formula & theory & remark & result \\
\hline
Nb$_3$Sn(100) deposited on BeS(100) & r²SCAN+rVV10 & this method failed a lab check: work of separation & work of separation 1.82 J/m² \\
PdCoO$_2$(01-12) deposited on 1T'-MoTe$_2$(001) & r²SCAN+rVV10 & - & work of separation 0.71 J/m²; shortest distance across 2.65 Å; contact potential 0.21 eV \\
LiZnP(110) deposited on GaAs(110) & r²SCAN+rVV10 & - & work of separation 1.54 J/m²; shortest distance across 2.41 Å; interface dipole -0.855 eV \\
F-43m ZnSe(110) on Pnma SrZnO2(001) & r²SCAN+rVV10 & - & work of separation 1.35 J/m²; shortest distance across 1.96 Å; interface dipole 1.36 eV \\
PbSe(111) deposited on Bi$_2$Se$_3$(0001) & r²SCAN+rVV10 & - & work of separation 0.34 J/m²; shortest distance across 3.39 Å \\
Mg$_3$P$_2$O$_8$(011) deposited on RbNdS$_2$(10-14) & r²SCAN+rVV10 & - & work of separation 0.49 J/m²; shortest distance across 2.33 Å; interface dipole 1.22 eV \\
VNi$_3$(001) deposited on cubic CdS(110) & r²SCAN+rVV10 & this method failed a lab check: work of separation & work of separation 2.34 J/m² \\
ZnSe(110) deposited on B(11-20) & r²SCAN+rVV10 & - & work of separation 1.13 J/m²; shortest distance across 1.98 Å; interface dipole 0.883 eV \\
CaF$_2$(111) deposited on K$_2$PtS$_2$(011) & r²SCAN+rVV10 & - & work of separation 0.433 J/m²; shortest distance across 2.54 Å; interface dipole 0.613 eV \\
Fm-3m CoSi2(110) on P6/mmm MgB2(10-11) & r²SCAN+rVV10 & - & work of separation 2.86 J/m²; shortest distance across 2.11 Å; contact potential 1.38 eV \\
P4/mmm PdHg(101) on I4/mcm Nb5Ge3(110) & r²SCAN+rVV10 & - & work of separation 2.82 J/m²; shortest distance across 2.40 Å; contact potential 0.825 eV \\
Ru(10-10) deposited on TiSe(10-10) & r²SCAN+rVV10 & - & work of separation 3.33 J/m²; shortest distance across 2.37 Å; contact potential 0.92 eV \\
Pt(111) deposited on Ti$_3$O(0001) & r²SCAN+rVV10 & - & work of separation 6.52 J/m²; shortest distance across 2.39 Å; contact potential 1.10 eV \\
CdTe(110) deposited on BaSb$_2$O$_6$(10-11) & r²SCAN+rVV10 & - & work of separation 0.37 J/m²; shortest distance across 2.24 Å; interface dipole 0.08 eV \\
WN(10-10) deposited on MnPt(001) & r²SCAN+rVV10 & - & work of separation 2.87 J/m²; shortest distance across 2.17 Å; contact potential 0.54 eV \\
MgF$_2$(101) deposited on Te$_2$O$_5$(001) & r²SCAN+rVV10 & - & work of separation 0.98 J/m²; shortest distance across 2.01 Å; interface dipole -0.01 eV \\